First-principles data

With r2SCAN+U, we obtain for Li$_{4}$FeP$_{6}$O$_{18}$ [P1] an average volume of lithium atoms by Bader partitioning of 3.5 Å³, an average volume of iron atoms by Bader partitioning of 11.5 Å³, an average volume of phosphorus atoms by Bader partitioning of 2.9 Å³ and an average volume of oxygen atoms by Bader partitioning of 16.7 Å³. With hybrid DFT (HSE06), we obtain for Fe5Si [P4/mmm] a net magnetic moment μ of 2.22 μB/atom. With strained cells' levels (r2SCAN, without spin-orbit coupling), we obtain for Zn$_{2}$PN$_{3}$ [Cmc2$_{1}$] a deformation potential E$_{def}$ of the valence band of 1.4 eV. Calculations on C$_{13}$H$_{20}$Br$_{2}$N$_{4}$Ni [P$\bar{1}$] with r2SCAN+rVV10 yield an energy above the hull (EAH) of 164 meV/atom, a cohesive energy per atom of 4.49 eV per atom and a density of 1.93 g/cm³. Calculations on a Mo$_{0.5}$W$_{0.5}$S$_{2}$/ZrS$_{2}$ heterobilayer with r2SCAN+rVV10 with HSE06 band edges yield a conduction band offset of Mo$_{0.5}$W$_{0.5}$S$_{2}$ with respect to ZrS$_{2}$ of 0.960 eV. With DFT (r2SCAN), we obtain for AgAuZn2 [Fm-3m] a T$_{c}$ (μ* = 0.10) of 0.63 K and a T$_{c}$ (μ* = 0.16) of 0.14 K. Calculations on MgIn$_{4}$Ga [C2/m] with DFT (r2SCAN) yield a 400–700 nm absorption cross section per volume of a sphere in water in the small-particle limit of 3.5 μm²/μm³ and a 700–1350 nm absorption cross section per volume of a sphere in water in the small-particle limit of 0.94 μm²/μm³. Calculations on ZrMnGe [Pnma] with DFT (r2SCAN) yield a Zr 4d projected DOS at the Fermi level (states/eV per Zr atom) of 0.39, a Mn 3d projected DOS at the Fermi level (states/eV per Mn atom) of 0.28, a Ge 4s projected DOS at the Fermi level (states/eV per Ge atom) of 0.003 and a Ge 4p projected DOS at the Fermi level (states/eV per Ge atom) of 0.050. With r2SCAN+rVV10 and r2SCAN, we obtain for AgGaGeSe4 [I-4] (remark: signs depend on the cell's orientation) a piezoelectric modulus d$_{14}$ of -5.5 pC/N, a piezoelectric modulus d$_{15}$ of -3.0 pC/N, a piezoelectric modulus d$_{31}$ of 1.7 pC/N and a piezoelectric modulus d$_{36}$ of -7.2 pC/N. Calculations on NaFe$_{2}$Mo$_{2}$O$_{8}$(OH)·H$_{2}$O [Cm] with hybrid DFT (HSE06) yield a calculated lowest direct bandgap of 2.74 eV. With hybrid DFT (HSE06), we obtain for hexagonal Pd2Ge [P-62m] (-3% biaxial strain in the (0001) plane) a frequency of the lowest Γ-point optical mode (negative values denote imaginary frequencies) of 65.38 cm^-1. Calculations on the Si vacancy in La$_{2}$Ti$_{2}$SiO$_{9}$ [C2/m] with hybrid DFT (HSE06) yield a (2+/3+) triple donor level above the valence band of 1.03 eV, a (2+/3+) triple donor level below the conduction band of 3.23 eV, a (1+/2+) double donor level above the valence band of 1.53 eV, a (1+/2+) double donor level below the conduction band of 2.72 eV, a (0/1+) donor level above the valence band of 1.74 eV and a donor ionization energy (0/1+) of 2.51 eV. Calculations on TlFe$_{2}$AuCl$_{8}$ [P$\bar{1}$] with r2SCAN+U+rVV10 yield a Tl 6s PDOS per atom integrated over occupied states of 2.0, a Tl 6s-band center vs. VBM (occupied states) of -3.21 eV, a Tl 6p PDOS per atom integrated over occupied states of 0.7, a Fe 3d PDOS per atom integrated over occupied states of 5.8, a Fe 3d-band center vs. VBM (occupied states) of -5.73 eV and an Au 5d PDOS per atom integrated over occupied states of 9.6. With DFT (PBEsol), we obtain for FeCo$_{2}$PdN [P4/mmm] (+2.25% [110]/[001] shear strain) a frequency of the lowest Γ-point optical mode (negative values denote imaginary frequencies) of 112.7 cm^-1. With r2SCAN+rVV10, we obtain for tricalcium aluminate (Ca$_{3}$Al$_{2}$O$_{6}$) [R$\bar{3}$] a net magnetic moment μ of 0.00 μB/atom. With DFT (r2SCAN), we obtain for Sc$_{3}$In/ZnO(10$\bar{1}$0) an areal energy density of the interface of -6.30 J m-2.